DFT-PBEsol run on rhombohedral perovskite LaCuO3, Ag substituting for Cu, 1 in 8 finished: substitutional energy = 1.93 eV
DFT-r2SCAN run on La3AuN3 (P4/mmm) finished: formation energy from the elements = -1.34 eV per atom